DFT results

the Ag-Ni compound Ag8Ni (I4/mmm, No. 139) was studied in EAM (force field), where its elastic stiffness c44 equals 53.03 GPa, its Poisson's ratio (Voigt–Reuss–Hill average) equals 0.358, its longitudinal wave velocity of the polycrystalline aggregate equals 3.926 km s⁻¹, its isotropic aggregate V_S equals 1.848 km s⁻¹ and its Debye characteristic temperature from elastic data equals 243.0 K.